{"formula": "ZrNi₂Ga₅", "sg": "No. 139", "xc": "r2SCAN", "quadrupole coupling size (Ni) [MHz]": 0.937, "highest NQR line (Ni) [MHz]": 0.468}